Computed values

[r2SCAN meta-GGA] LiMn6Ge6 [P6/mmm]: mass density = 6.93 g/cm^3, formation energy with respect to competing phases = 31 meV/atom, cohesive energy of the solid = 3.56 eV atom⁻¹, electronic DOS g(EF) = 0.26 per eV per atom
[r2SCAN meta-GGA] Ba2BC2N2(CN) [Cm]: mass density = 3.59 g/cm^3, cohesive energy of the solid = 5.74 eV atom⁻¹
[r²SCAN+rVV10] lithium cyanate [R3m]: mass density = 1.93 g/cm^3, formation energy with respect to competing phases = 99 meV/atom, cohesive energy of the solid = 5.34 eV atom⁻¹
[GGA-PBE] beta-WB [Cmcm]: mass density = 15.40 g/cm^3, formation energy with respect to competing phases = 14 meV/atom, cohesive energy of the solid = 7.68 eV atom⁻¹, electronic DOS g(EF) = 0.42 per eV per atom; vs experiment: density = 15.73 g/cm³ (orthorhombic high-temperature form); WB (tetragonal, I41/amd): cohesive energy = 7.73 eV per atom (atomization energy from thermochemical data at 298 K)